Computed values

formula, symmetry, functional, bandgap calculated with spin–orbit coupling (SOC) [eV]
KPdU2S4, Cmcm, DFT (r2SCAN), 0.00